Simulation summary

At the r2SCAN level, rhombohedral Ga5P3Sb2 in R3m shows a cell volume V (hexagonal axes) of 706.0 Å³, a number of formula units Z of 3 and a volume per atom of 23.53 Å³.